ScTiFe2 in Cmcm, orthorhombic was studied in DFT (PBEsol), where its compression modulus equals 160 GPa.